Calculated properties

formula  symmetry  system  method  r²SCAN adhesion energy per unit area on palladium (001) [J m⁻²]  wetting ratio W_ad/2γ with Pd(001) (r²SCAN)  interfacial energy with Pd(001) (r2SCAN) [J m⁻²]
monoclinic La3BiO6  P2_1/m, No. 11  partner: Pd(001)  DFT (r2SCAN)  0.50  0.14  1.98